| Compound | Space group | Theory | Result |
|---|---|---|---|
| tetragonal ScZnGa5 | P4/mmm, #123 | DFT-r2SCAN | shear modulus 20.5 GPa; Young's modulus 56.1 GPa; Poisson ratio 0.37; density 6.19 g/cm³; hydrostatic bulk modulus 72.2 GPa; universal anisotropy index 0.97 |
| Nb2Fe3Zn | P63/mmc | DFT-r2SCAN | bulk modulus 167 GPa |